We ran r2SCAN+rVV10 on smirnite (Bi₂O₅Te) and found that its barrier height for polarisation switching, upper bound is 93.4 meV atom⁻¹, its upper bound on the polar well depth is 93.4 meV atom⁻¹ and its excess energy of the non-polar reference phase over the polar crystal is 93.4 meV atom⁻¹.

When TeSeO4 (Cc) is calculated with r2SCAN, the barrier height for polarisation switching, upper bound is 276 meV atom⁻¹, the upper bound on the polar well depth is 260 meV atom⁻¹ and the excess energy of the non-polar reference phase over the polar crystal is 260 meV atom⁻¹.

When AlInBaF₆ (P3m1) is calculated with r2SCAN, the barrier height for polarisation switching, upper bound is 345 meV atom⁻¹, the upper bound on the polar well depth is 94.1 meV atom⁻¹, the upper bound on the theoretical polarization switching field is 103 MV/cm and the excess energy of the non-polar reference phase over the polar crystal is 345 meV atom⁻¹.

When BaZnSnF6 (P3) is calculated with r2SCAN, the barrier height for polarisation switching, upper bound is 135 meV atom⁻¹, the upper bound on the polar well depth is 85.8 meV atom⁻¹, the upper bound on the theoretical polarization switching field is 39.3 MV/cm and the excess energy of the non-polar reference phase over the polar crystal is 135 meV atom⁻¹.

When LiBrO₄·3H₂O (P6₃mc) is calculated with r2SCAN+rVV10, the barrier height for polarisation switching, upper bound is 202 meV atom⁻¹, the upper bound on the polar well depth is 202 meV atom⁻¹, the upper bound on the theoretical polarization switching field is 147 MV/cm and the excess energy of the non-polar reference phase over the polar crystal is 202 meV atom⁻¹.

We ran r2SCAN on Sc₄Y₃LaO₁₂ (Pm) and found that its barrier height for polarisation switching, upper bound is 182 meV atom⁻¹, its upper bound on the polar well depth is 182 meV atom⁻¹, its upper bound on the theoretical polarization switching field is 813 MV/cm and its excess energy of the non-polar reference phase over the polar crystal is 182 meV atom⁻¹.

When Eu3FeO6 (Cmc21) is calculated with r2SCAN+U, the barrier height for polarisation switching, upper bound is 187 meV atom⁻¹.